First-principles data

## MnPd6Sb (manganese palladium antimonide) (P4/mmm)
r²SCAN results
plasma energy: 3.36 eV
root-mean-square Fermi velocity: 3.56 ×10⁵ m/s
electrical resistivity times electron MFP: 18.2 ×10⁻¹⁶ Ω m²
minimum plasma frequency: 3.30 eV
ωp,max: 3.39 eV
resistivity scaling figure of merit ρλ for the best axis: 17.7 ×10⁻¹⁶ Ω m²

## CaLa2MgCo intermetallic (P4/mmm)
r²SCAN results
plasma energy: 3.18 eV
root-mean-square Fermi velocity: 3.92 ×10⁵ m/s
electrical resistivity times electron MFP: 21.2 ×10⁻¹⁶ Ω m²
minimum plasma frequency: 2.86 eV
ωp,max: 3.33 eV
resistivity scaling figure of merit ρλ for the best axis: 19.7 ×10⁻¹⁶ Ω m²

## Mg5Zn intermetallic (Cm)
r²SCAN results
plasma energy: 6.78 eV
root-mean-square Fermi velocity: 10.5 ×10⁵ m/s
electrical resistivity times electron MFP: 11.8 ×10⁻¹⁶ Ω m²
minimum plasma frequency: 6.54 eV
ωp,max: 7.14 eV
resistivity scaling figure of merit ρλ for the best axis: 11.0 ×10⁻¹⁶ Ω m²

## MgPdPt2 intermetallic (P4/mmm)
r²SCAN results
plasma energy: 6.14 eV
root-mean-square Fermi velocity: 4.69 ×10⁵ m/s
electrical resistivity times electron MFP: 6.67 ×10⁻¹⁶ Ω m²
minimum plasma frequency: 5.87 eV
ωp,max: 6.27 eV
resistivity scaling figure of merit ρλ for the best axis: 6.66 ×10⁻¹⁶ Ω m²